First-principles data

VPtSe3Te in Cm by OFR2 (remark: another spin order may be lower) -> magnetic moment 0.99 μB per formula unit
HoCsSe<sub>2</sub> in R-3m by HISS (remark: another spin order may be lower) -> magnetic moment 4.0 μB per formula unit
Ti3TcO in P4/nmm by GGA-PBEsol -> magnetic moment 0.00 μB per formula unit
SiSe<sub>2</sub> in I-43m by r²SCAN -> magnetic moment 0.00 μB per formula unit
Hf<sub>2</sub>CoNi<sub>3</sub>Si<sub>4</sub> in C222 by GGA-PBEsol (remark: another spin order may be lower) -> magnetic moment 0.78 μB per formula unit
chalcopyrite BeSnP<sub>2</sub> by r²SCAN+rVV10 -> magnetic moment 0.00 μB per formula unit
LiYPb in F-43m by r²SCAN -> magnetic moment 0.00 μB per formula unit
Na3RhO4 in I4/mmm by AM05 (remark: another spin order may be lower) -> magnetic moment 1.98 μB per formula unit
perovskite YTiO3 in Pnma by HSEsol -> magnetic moment 1.0 μB per formula unit
MgCo<sub>4</sub>P in R3m by r²SCAN -> magnetic moment 5.55 μB per formula unit
HfSb<sub>2</sub>S<sub>5</sub> in R-3m by r²SCAN+rVV10 -> magnetic moment 0.00 μB per formula unit
TlSnS2 in R-3 by r²SCAN -> magnetic moment 0.00 μB per formula unit
YCrS3 in R3c by r²SCAN -> magnetic moment 3.0 μB per formula unit
MgBeSiC<sub>2</sub> in P3m1 by HSEsol -> magnetic moment 0.00 μB per formula unit
LaMnSbO in P4/nmm by r²SCAN+rVV10 -> magnetic moment 0.00 μB per formula unit
CaNi<sub>3</sub>B in Pm-3m by r²SCAN -> magnetic moment 0.82 μB per formula unit